- 2D heterostructure PbI2/BiOI: r2SCAN+rVV10 binding energy 9.38 meV/Å², spacing 3.77 Å
- 2D heterostructure ZrS2/MoSe2: r2SCAN+rVV10 binding energy 15.5 meV/Å², spacing 3.44 Å, interface dipole 0.0928 eV
- In2Se3-oct on BiTeBr: r2SCAN+rVV10 binding energy 10.7 meV/Å², spacing 3.43 Å, interface dipole 0.0442 eV
- 2D heterostructure BiOBr/WSi2N4: r2SCAN+rVV10 binding energy 15.8 meV/Å², spacing 3.39 Å, interface dipole 0.0268 eV
- Bi2Te3 on CdI2: r2SCAN+rVV10 binding energy 10.9 meV/Å², spacing 3.74 Å, interface dipole 0.0732 eV
- Mo0.25W0.75Se2 on PtTeSe: r2SCAN+rVV10 binding energy 16.09 meV/Å², spacing 3.444 Å, interface dipole -0.109 eV